intermetallic TiFePt2 (111) (No. 139) was studied in DFT-r2SCAN, where its E_vac − E_F equals 4.46 eV.

HfZr2Ni4Bi2Sb2 (I-42m) (at 300 K) was studied in DFT-r2SCAN, where its median mean free path (MFP) of heat-conducting phonons equals 82 nm, its median v_g of heat-carrying phonons equals 2.4 km s⁻¹ and its thermal-conductivity-weighted median phonon lifetime equals 26 ps.

Within r2SCAN+U+rVV10, potassium copper molybdenum chloride (KCuMoCl6) (No. 15) is found to have an E(VB) − E(VB−1) in the spin channel of the valence-band maximum of 0.00 eV.

Within r2SCAN with HSE06 band edges, the S_{Hg} defect in mercury beryllium sulfide (HgBeS2) (No. 122) is found to have a number of unpaired electrons in the +2 charge state of 0.00, a number of unpaired electrons in the +1 charge state of 1, a number of unpaired electrons in the 0 charge state of 0.00, a number of unpaired electrons in the -1 charge state of 1 and a number of unpaired electrons in the -2 charge state of 0.00.

Within DFT-r2SCAN, intermetallic LaPdCd2 (130) (No. 63) is found to have an E_vac − E_F of 3.58 eV.

The neutral Va_{Ni} defect (site 5 of 6) in Ni6Pt2Ge3Si5 (No. 6) (supercell of 32 atoms) was studied in DFT-HSE06, where its D(E) averaged from about 0.4 eV below to about 0.4 eV above E_F equals 0.238 states/eV per atom.

niobium germanide (Nb3Ge2) (No. 127) was studied in DFT-r2SCAN, where its EFG tensor eigenvalue V_zz for Ge equals 6.50 ×10²¹ V/m², its EFG asymmetry parameter η at the Ge site equals 0.54, its unsigned quadrupole coupling constant (QCC) of Ge equals 30.8 MHz and its position of the highest-frequency peak in the germanium NQR spectrum equals 5.01 MHz.

SnInSiN3 (No. 33) was studied in r2SCAN+rVV10, where its E_form equals -0.52 eV/atom.

intermetallic Ca2Zn2Sn3 (No. 63) was studied in DFT-r2SCAN, where its imaginary part of the interband dielectric function at 0.5 eV equals 38, its imaginary part of the interband dielectric function at 0.75 eV equals 26, its imaginary part of the interband dielectric function at 1 eV equals 27, its imaginary part of the interband dielectric function at 1.25 eV equals 25, its imaginary part of the interband dielectric function at 1.5 eV equals 28 and its imaginary part of the interband dielectric function at 2 eV equals 29.

Within DFT-PBEsol, indium gallium antimonide (In4GaSb5) (No. 44) (-2.4% isotropic strain within the (001) plane) is found to have a mean atomic volume of 32.6 A^3/atom.

Within DFT-r2SCAN, rubidium thorium fluoride (Rb2ThF6) (No. 189) (absolute temperature 300 K) is found to have a median mean free path (MFP) of heat-conducting phonons of 6.5 nm, a median v_g of heat-carrying phonons of 1.9 km s⁻¹ and a thermal-conductivity-weighted median phonon lifetime of 3.7 ps.

Within DFT-r2SCAN, BaAlSi (P-6m2) is found to have an incompressibility of 52 GPa.

Within DFT-HSE06, the Se_{As} defect in PtSi3As2 (No. 1) (Wyckoff site 1a, x = 0.44, y = 0.69, z = 0.31) (remark: further charges may be stable) is found to have a (+/0) donor level above the valence band of 0.76 eV and a (+/0) donor level below the conduction band of 0.00 eV.

Within DFT-r2SCAN, Sr2EuTeO6 (P21/c) is found to have a Sr-4d N(E_F) per eV per Sr atom of 0.004, a Eu-5d N(E_F) per eV per Eu atom of 0.002, a Eu-4f N(E_F) per eV per Eu atom of 0.99, a Te-5s N(E_F) per eV per Te atom of 0.005, a Te-5p N(E_F) per eV per Te atom of 0.002 and an O-2p N(E_F) per eV per O atom of 0.004.

TlMo2O2Cl7 (P-1) was studied in r2SCAN+U+rVV10, where its Mo–O nearest-neighbor distance equals 1.64 Å, its Mo–Cl nearest-neighbor distance equals 2.32 Å and its Tl–Cl nearest-neighbor distance equals 3.20 Å.

BiAgP2S6 (No. 2) was studied in r2SCAN+rVV10, where its calculated change in the smallest direct energy gap per unit volumetric strain equals -0.14 eV and its incompressibility K equals 25.6 GPa.